{"formula": "AgGaSe2", "sg": "P3m1", "xc": "PBEsol", "cell volume V [Å³]": 85.46, "number of formula units Z": 1}
{"formula": "In3CrCl6", "sg": "R-3c", "xc": "r2SCAN+U+rVV10", "cell volume (hexagonal axes, 60 atoms) [Å³]": 1665}